{"compound": "Sc-Tc compound ScTc₂", "space_group": "P6₃/mmc", "method": "r2SCAN", "average volume per atom [Å³ per atom]": 16.8}
{"compound": "barium manganese uranium telluride (Ba₂MnUTe₅)", "space_group": "Cmc2₁", "method": "r2SCAN+rVV10", "average volume per atom [Å³ per atom]": 35.7}
{"compound": "lutetium manganese oxide (LuMn₂O₆)", "space_group": "P3̄1m", "method": "BEEF-vdW", "average volume per atom [Å³ per atom]": 11.3}
{"compound": "strontium zinc indium germanide (SrZn₂InGe)", "space_group": "I4mm", "method": "r2SCAN", "average volume per atom [Å³ per atom]": 22.1}
{"compound": "rubidium mercury zinc chloride (RbHgZnCl₅)", "space_group": "C2/c", "method": "r2SCAN+rVV10", "average volume per atom [Å³ per atom]": 27.7}
{"compound": "Ce-Mg-Pt-Ga compound Ce₃Mg₂Pt₃Ga", "space_group": "Amm2", "method": "r2SCAN", "average volume per atom [Å³ per atom]": 22.0}
{"compound": "Mo-Mn-Ga compound MoMnGa", "space_group": "I4mm", "method": "r2SCAN", "average volume per atom [Å³ per atom]": 14.4}
{"compound": "RbK2P", "space_group": "P4/mmm", "system": "P4/mmm order with 67% unlike pairs", "method": "r2SCAN", "average volume per atom [Å³ per atom]": 36.2}
{"compound": "RbPaPo₃", "space_group": "P6₃/mmc", "method": "r2SCAN+rVV10", "average volume per atom [Å³ per atom]": 43.2}
{"compound": "Y-Mg-Ag compound Y₄MgAg₃", "space_group": "Pmmm", "method": "r2SCAN", "average volume per atom [Å³ per atom]": 24.6}
{"compound": "Ce₂SF₄", "space_group": "R3̄m", "method": "r2SCAN+U", "average volume per atom [Å³ per atom]": 15.8}
{"compound": "ruthenium vanadium oxide (RuV₂O₅)", "space_group": "P1̄", "method": "r2SCAN+U", "average volume per atom [Å³ per atom]": 10.1}
{"compound": "Re-Ni compound ReNi₈", "space_group": "I4/mmm", "method": "r2SCAN", "average volume per atom [Å³ per atom]": 10.8}
{"compound": "Zr-Pd-Pt-Tl compound ZrPdPtTl", "space_group": "F4̄3m", "method": "SevenNet-0 (machine-learned potential)", "average volume per atom [Å³ per atom]": 18.9}
{"compound": "rubidium palladium platinum hydride (Rb₄PdPtH₄)", "space_group": "Cmmm", "method": "optB88-vdW", "average volume per atom [Å³ per atom]": 23.2}
{"compound": "barium gold germanide (BaAu₇Ge₂)", "space_group": "Cmmm", "method": "r2SCAN", "average volume per atom [Å³ per atom]": 23.1}
{"compound": "Co3Ga2Ge", "space_group": "Cmmm", "method": "r2SCAN", "average volume per atom [Å³ per atom]": 11.7}
{"compound": "La₃Ag₂NiGa₂Sn", "space_group": "Cm", "method": "r2SCAN+rVV10", "average volume per atom [Å³ per atom]": 22.8}
{"compound": "Pb₂Mg₅S₄Se₃", "space_group": "R3m", "method": "PET-MAD-S 1.6+D3(BJ) (machine-learned potential)", "average volume per atom [Å³ per atom]": 26.8}
{"compound": "RbNa2H3", "space_group": "Immm", "method": "MACE-MPA-0 (machine-learned potential)", "average volume per atom [Å³ per atom]": 18.5}
{"compound": "cesium rubidium indium fluoride (Cs₂RbInF₆)", "space_group": "Fm3̄m", "method": "PBEsol", "average volume per atom [Å³ per atom]": 21.0}
{"compound": "LaScO4", "space_group": "Cm", "method": "r2SCAN", "average volume per atom [Å³ per atom]": 13.0}
{"compound": "potassium lithium cadmium fluoride (K₃Li₂CdF₉)", "space_group": "P3̄m1", "method": "r2SCAN", "average volume per atom [Å³ per atom]": 13.5}
{"compound": "Sc4AgNi2Mg", "space_group": "R-3m", "method": "r2SCAN", "average volume per atom [Å³ per atom]": 18.3}